orthorhombic BeO [No. 55] / r²SCAN / volume of the unit cell: 111.4 Å³ / number of formula units Z: 8 / volume per atom: 6.960 Å³